Computed values

## monoclinic Li<sub>2</sub>MoF<sub>5</sub> [C2/m]
r2SCAN+U results
unit cell volume: 189.3 Å³
number of formula units Z: 2
volume per atom: 11.83 Å³